DFT results

YGaSe3 (R3m, rhombohedral), keeping the YInSe3 lattice | HSE06+D3(BJ) | theoretical band gap: 0.82 eV
CaBi2Te4 (R-3m, rhombohedral) | HSE06 hybrid DFT | theoretical band gap: 1.24 eV
Ba3ZnO (Pm-3m, cubic) | HSE06 hybrid DFT | theoretical band gap: 0.00 eV
CdBe4SSe4 (I-4m2) | r2SCAN meta-GGA | theoretical band gap: 2.81 eV
Ag2HgGeSe2S2 (Fmm2, orthorhombic) | GW (G0W0 from HSE06) | theoretical band gap: 1.09 eV
Zn2MnBr6 (Ibam, orthorhombic) | r2SCAN+U+rVV10 | theoretical band gap: 3.86 eV
Sc2IrAgAl4 (Amm2), -1% biaxial strain in the (010) plane | DFT-LDA | theoretical band gap: 0.00 eV
Hg2Cd2GeS6 (Cc, monoclinic) | r2SCAN+rVV10 | theoretical band gap: 1.18 eV